Simulation summary

- ScNH3Cl3 (P-1), electron transport: HSE06 + spin-orbit coupling Seebeck coefficient α for a doping density of 1e+18/cm³ at 900 K -796 uV/K, Seebeck coefficient α for a doping density of 1e+19/cm³ at 900 K -598 uV/K, Seebeck coefficient α for a doping density of 1e+20/cm³ at 900 K -399 uV/K, Seebeck coefficient α for a doping density of 1e+21/cm³ at 900 K -202 uV/K
- Zr2N2Se (P63/mmc), holes: r²SCAN + spin-orbit coupling (remark: The undoped crystal's own electrons and holes change the coefficient by 10 μV/K or more up to 10¹⁸ per cm³ at 600 K and up to 10¹⁹ at 900 K, and the second set's often at heavier doping and lower temperature too. Those values hang on the gap, and on giving electrons and holes the same relaxation time. r2SCAN usually makes a gap too narrow) Seebeck coefficient α for a doping density of 1e+19/cm³ at 900 K 388 uV/K, Seebeck coefficient α for a doping density of 1e+20/cm³ at 900 K 232 uV/K, Seebeck coefficient α for a doping density of 1e+21/cm³ at 900 K 102 uV/K
- Y2P4O13 (C2221), holes in the valence band: r²SCAN + spin-orbit coupling Seebeck coefficient α for a doping density of 1e+18/cm³ at 900 K 778 uV/K, Seebeck coefficient α for a doping density of 1e+19/cm³ at 900 K 580 uV/K, Seebeck coefficient α for a doping density of 1e+20/cm³ at 900 K 381 uV/K, Seebeck coefficient α for a doping density of 1e+21/cm³ at 900 K 180 uV/K
- ordered HgGeAs0.5P1.5 (C2), holes in the valence band: r²SCAN + spin-orbit coupling (remark: The undoped crystal's own electrons and holes change the coefficient by 10 μV/K or more up to 10¹⁸ per cm³ at 300 K, up to 10¹⁹ at 600 K and up to 10¹⁹ at 900 K, and the second set's often at heavier doping and lower temperature too. Those values, of which some even have their sign reversed, hang on the gap, and on giving electrons and holes the same relaxation time. r2SCAN usually makes a gap too narrow. HSE06 gives these bands a gap of 0.49 eV) Seebeck coefficient α for a doping density of 1e+18/cm³ at 900 K -47 uV/K, Seebeck coefficient α for a doping density of 1e+19/cm³ at 900 K 144 uV/K, Seebeck coefficient α for a doping density of 1e+20/cm³ at 900 K 229 uV/K, Seebeck coefficient α for a doping density of 1e+21/cm³ at 900 K 110 uV/K
- LaSrI4 (C2/c), holes in the valence band: r²SCAN + spin-orbit coupling (remark: The undoped crystal's own electrons and holes change the coefficient by 10 μV/K or more up to 10²⁰ per cm³ at 300 K, up to 10²⁰ at 600 K and up to 10²⁰ at 900 K, and the second set's often at heavier doping and lower temperature too. Those values hang on the overlap, and on giving electrons and holes the same relaxation time. r2SCAN can close a real gap) Seebeck coefficient α for a doping density of 1e+18/cm³ at 900 K 17 uV/K, Seebeck coefficient α for a doping density of 1e+19/cm³ at 900 K 17 uV/K, Seebeck coefficient α for a doping density of 1e+20/cm³ at 900 K 17 uV/K, Seebeck coefficient α for a doping density of 1e+21/cm³ at 900 K -2 uV/K
- weberite-type NbLa3O7 (Pnma), electron transport: HSE06 + spin-orbit coupling Seebeck coefficient α for a doping density of 1e+18/cm³ at 900 K -764 uV/K, Seebeck coefficient α for a doping density of 1e+19/cm³ at 900 K -566 uV/K, Seebeck coefficient α for a doping density of 1e+20/cm³ at 900 K -368 uV/K, Seebeck coefficient α for a doping density of 1e+21/cm³ at 900 K -173 uV/K
- ordered CuAlSe1.5S0.5 (C2), electron transport: r²SCAN + spin-orbit coupling Seebeck coefficient α for a doping density of 1e+18/cm³ at 900 K -434 uV/K, Seebeck coefficient α for a doping density of 1e+19/cm³ at 900 K -244 uV/K, Seebeck coefficient α for a doping density of 1e+20/cm³ at 900 K -120 uV/K
- Sr3Pt2O6 (C2/c), holes: r²SCAN + spin-orbit coupling (remark: The holes are so heavy that they may hop rather than move in bands, which the calculation assumes) Seebeck coefficient α for a doping density of 1e+18/cm³ at 900 K 799 uV/K, Seebeck coefficient α for a doping density of 1e+19/cm³ at 900 K 601 uV/K, Seebeck coefficient α for a doping density of 1e+20/cm³ at 900 K 402 uV/K, Seebeck coefficient α for a doping density of 1e+21/cm³ at 900 K 205 uV/K
- Cd4BeS5 (I-4), holes: r²SCAN + spin-orbit coupling Seebeck coefficient α for a doping density of 1e+18/cm³ at 900 K 756 uV/K, Seebeck coefficient α for a doping density of 1e+19/cm³ at 900 K 558 uV/K, Seebeck coefficient α for a doping density of 1e+20/cm³ at 900 K 361 uV/K, Seebeck coefficient α for a doping density of 1e+21/cm³ at 900 K 171 uV/K
- TaS4 (C2/c), holes in the valence band: HSE06 + spin-orbit coupling Seebeck coefficient α for a doping density of 1e+18/cm³ at 900 K 701 uV/K, Seebeck coefficient α for a doping density of 1e+19/cm³ at 900 K 514 uV/K, Seebeck coefficient α for a doping density of 1e+20/cm³ at 900 K 316 uV/K, Seebeck coefficient α for a doping density of 1e+21/cm³ at 900 K 114 uV/K
- NbSiSb (P4/nmm), electrons: r²SCAN + spin-orbit coupling (remark: The undoped crystal's own electrons and holes change the coefficient by 10 μV/K or more up to 10²¹ per cm³ at 300 K, up to 10²¹ at 600 K and up to 10²¹ at 900 K, and the second set's often at heavier doping and lower temperature too. Those values hang on the overlap, and on giving electrons and holes the same relaxation time. HSE06 gives these bands no gap) Seebeck coefficient α for a doping density of 1e+18/cm³ at 900 K -8 uV/K, Seebeck coefficient α for a doping density of 1e+19/cm³ at 900 K -8 uV/K, Seebeck coefficient α for a doping density of 1e+20/cm³ at 900 K -9 uV/K, Seebeck coefficient α for a doping density of 1e+21/cm³ at 900 K -12 uV/K
- SnCaSeS (Pmm2), holes in the valence band: HSE06 + spin-orbit coupling Seebeck coefficient α for a doping density of 1e+18/cm³ at 900 K 71 uV/K, Seebeck coefficient α for a doping density of 1e+19/cm³ at 900 K 169 uV/K, Seebeck coefficient α for a doping density of 1e+20/cm³ at 900 K 114 uV/K
- rhombohedral Sb2Te3, electron transport: r²SCAN + spin-orbit coupling (remark: The undoped crystal's own electrons and holes change the coefficient by 10 μV/K or more up to 10¹⁸ per cm³ at 300 K, up to 10¹⁹ at 600 K and up to 10²⁰ at 900 K, and the second set's often at heavier doping and lower temperature too. Those values, of which some even have their sign reversed, hang on the gap, and on giving electrons and holes the same relaxation time. r2SCAN usually makes a gap too narrow. HSE06 gives these bands a gap of 0.04 eV) Seebeck coefficient α for a doping density of 1e+18/cm³ at 900 K 34 uV/K, Seebeck coefficient α for a doping density of 1e+20/cm³ at 900 K -155 uV/K, Seebeck coefficient α for a doping density of 1e+21/cm³ at 900 K -115 uV/K
- SnLi2F6 (P42/mnm), holes in the valence band: r²SCAN + spin-orbit coupling Seebeck coefficient α for a doping density of 1e+18/cm³ at 900 K 810 uV/K, Seebeck coefficient α for a doping density of 1e+19/cm³ at 900 K 612 uV/K, Seebeck coefficient α for a doping density of 1e+20/cm³ at 900 K 414 uV/K, Seebeck coefficient α for a doping density of 1e+21/cm³ at 900 K 224 uV/K
- CdCu2GeSe2S2 (C2), holes in the valence band: HSE06 + spin-orbit coupling Seebeck coefficient α for a doping density of 1e+18/cm³ at 900 K 704 uV/K, Seebeck coefficient α for a doping density of 1e+19/cm³ at 900 K 510 uV/K, Seebeck coefficient α for a doping density of 1e+20/cm³ at 900 K 318 uV/K, Seebeck coefficient α for a doping density of 1e+21/cm³ at 900 K 153 uV/K
- chalcopyrite SnMgAs2, electron transport: HSE06 + spin-orbit coupling Seebeck coefficient α for a doping density of 1e+18/cm³ at 900 K -360 uV/K, Seebeck coefficient α for a doping density of 1e+19/cm³ at 900 K -183 uV/K, Seebeck coefficient α for a doping density of 1e+20/cm³ at 900 K -116 uV/K